## Zr$_{2}$BS [#194]
MACE-MPA-0 (machine-learned potential) results
volume of the conventional unit cell (Z = 2): 131.8 Å³